Computed values

formula, symmetry, system, functional, remark, result
NaGe2N3, No. 36, hole transport, HSE06 + SOC, -, Seebeck coefficient at 900 K (doping 1e+18 per cm³) 850 μV/K; Seebeck coefficient at 900 K (doping 1e+19 per cm³) 652 μV/K; Seebeck coefficient at 900 K (doping 1e+20 per cm³) 453 μV/K; Seebeck coefficient at 900 K (doping 1e+21 per cm³) 256 μV/K
RbCd4As3, No. 166, n-type carriers, r²SCAN + SOC, "The undoped crystal's own electrons and holes change the coefficient by 10 μV/K or more up to 10¹⁹ per cm³ at 300 K, up to 10¹⁹ at 600 K and up to 10¹⁹ at 900 K, and the second set's often at heavier doping and lower temperature too. Those values hang on the gap, and on giving electrons and holes the same relaxation time. r2SCAN usually makes a gap too narrow", Seebeck coefficient at 900 K (doping 1e+18 per cm³) -70 μV/K; Seebeck coefficient at 900 K (doping 1e+19 per cm³) -78 μV/K; Seebeck coefficient at 900 K (doping 1e+20 per cm³) -80 μV/K
hashemite (BaCrO4), -, hole transport, r²SCAN + SOC, "The holes are so heavy that they may hop rather than move in bands, which the calculation assumes", Seebeck coefficient at 900 K (doping 1e+18 per cm³) 873 μV/K; Seebeck coefficient at 900 K (doping 1e+19 per cm³) 675 μV/K; Seebeck coefficient at 900 K (doping 1e+20 per cm³) 477 μV/K; Seebeck coefficient at 900 K (doping 1e+21 per cm³) 281 μV/K
LaCuOS, P4/nmm, electrons, HSE06 + SOC, -, Seebeck coefficient at 900 K (doping 1e+18 per cm³) -613 μV/K; Seebeck coefficient at 900 K (doping 1e+19 per cm³) -415 μV/K; Seebeck coefficient at 900 K (doping 1e+20 per cm³) -226 μV/K; Seebeck coefficient at 900 K (doping 1e+21 per cm³) -115 μV/K
proustite Ag3AsS3, -, hole transport, r²SCAN + SOC, -, Seebeck coefficient at 900 K (doping 1e+18 per cm³) 572 μV/K; Seebeck coefficient at 900 K (doping 1e+19 per cm³) 376 μV/K; Seebeck coefficient at 900 K (doping 1e+20 per cm³) 190 μV/K; Seebeck coefficient at 900 K (doping 1e+21 per cm³) 52 μV/K
Ba2Mg2P3, No. 12, hole transport, HSE06 + SOC, -, Seebeck coefficient at 900 K (doping 1e+18 per cm³) 322 μV/K; Seebeck coefficient at 900 K (doping 1e+19 per cm³) 427 μV/K; Seebeck coefficient at 900 K (doping 1e+20 per cm³) 235 μV/K; Seebeck coefficient at 900 K (doping 1e+21 per cm³) 46 μV/K
C7H6CuIN4, No. 5, n-type carriers, HSE06 + SOC, "The electrons are so heavy that they may hop rather than move in bands, which the calculation assumes", Seebeck coefficient at 900 K (doping 1e+18 per cm³) -791 μV/K; Seebeck coefficient at 900 K (doping 1e+19 per cm³) -593 μV/K; Seebeck coefficient at 900 K (doping 1e+20 per cm³) -394 μV/K; Seebeck coefficient at 900 K (doping 1e+21 per cm³) -188 μV/K
RbBrO3, No. 160, n-type carriers, r²SCAN + SOC, -, Seebeck coefficient at 900 K (doping 1e+18 per cm³) -668 μV/K; Seebeck coefficient at 900 K (doping 1e+19 per cm³) -471 μV/K; Seebeck coefficient at 900 K (doping 1e+20 per cm³) -282 μV/K; Seebeck coefficient at 900 K (doping 1e+21 per cm³) -135 μV/K
Cu2ZnSiTe3S, No. 8, n-type carriers, HSE06 + SOC, -, Seebeck coefficient at 900 K (doping 1e+18 per cm³) -504 μV/K; Seebeck coefficient at 900 K (doping 1e+19 per cm³) -314 μV/K; Seebeck coefficient at 900 K (doping 1e+20 per cm³) -158 μV/K
SrGaNbO5, C2/c, electrons, HSE06 + SOC, -, Seebeck coefficient at 900 K (doping 1e+18 per cm³) -745 μV/K; Seebeck coefficient at 900 K (doping 1e+19 per cm³) -547 μV/K; Seebeck coefficient at 900 K (doping 1e+20 per cm³) -354 μV/K; Seebeck coefficient at 900 K (doping 1e+21 per cm³) -185 μV/K
SrMgNiH4, P213, electrons, r²SCAN + SOC, -, Seebeck coefficient at 900 K (doping 1e+18 per cm³) -805 μV/K; Seebeck coefficient at 900 K (doping 1e+19 per cm³) -607 μV/K; Seebeck coefficient at 900 K (doping 1e+20 per cm³) -408 μV/K; Seebeck coefficient at 900 K (doping 1e+21 per cm³) -210 μV/K
GaO, No. 92, n-type carriers, r²SCAN + SOC, -, Seebeck coefficient at 900 K (doping 1e+18 per cm³) -766 μV/K; Seebeck coefficient at 900 K (doping 1e+19 per cm³) -568 μV/K; Seebeck coefficient at 900 K (doping 1e+20 per cm³) -371 μV/K; Seebeck coefficient at 900 K (doping 1e+21 per cm³) -185 μV/K
In2S3, No. 167, n-type carriers, HSE06 + SOC, -, Seebeck coefficient at 900 K (doping 1e+18 per cm³) -357 μV/K; Seebeck coefficient at 900 K (doping 1e+19 per cm³) -174 μV/K
Sr7Hf(BO3)6, R-3, holes, r²SCAN + SOC, "The holes are so heavy that they may hop rather than move in bands, which the calculation assumes", Seebeck coefficient at 900 K (doping 1e+18 per cm³) 846 μV/K; Seebeck coefficient at 900 K (doping 1e+19 per cm³) 647 μV/K; Seebeck coefficient at 900 K (doping 1e+20 per cm³) 449 μV/K; Seebeck coefficient at 900 K (doping 1e+21 per cm³) 251 μV/K
In2SiTe6, No. 15, n-type carriers, r²SCAN + SOC, "The undoped crystal's own electrons and holes change the coefficient by 10 μV/K or more up to 10¹⁹ per cm³ at 900 K, and the second set's often at heavier doping and lower temperature too. Those values hang on the gap, and on giving electrons and holes the same relaxation time. r2SCAN usually makes a gap too narrow. HSE06 gives these bands a gap of 1.22 eV", Seebeck coefficient at 900 K (doping 1e+18 per cm³) -345 μV/K; Seebeck coefficient at 900 K (doping 1e+19 per cm³) -460 μV/K; Seebeck coefficient at 900 K (doping 1e+20 per cm³) -280 μV/K; Seebeck coefficient at 900 K (doping 1e+21 per cm³) -94 μV/K
PtSnO4, No. 109, hole transport, r²SCAN + SOC, "The undoped crystal's own electrons and holes change the coefficient by 10 μV/K or more up to 10¹⁸ per cm³ at 900 K, and the second set's often at heavier doping and lower temperature too. Those values hang on the gap, and on giving electrons and holes the same relaxation time. r2SCAN usually makes a gap too narrow. HSE06 gives these bands a gap of 2.63 eV", Seebeck coefficient at 900 K (doping 1e+18 per cm³) 491 μV/K; Seebeck coefficient at 900 K (doping 1e+19 per cm³) 628 μV/K; Seebeck coefficient at 900 K (doping 1e+20 per cm³) 434 μV/K; Seebeck coefficient at 900 K (doping 1e+21 per cm³) 235 μV/K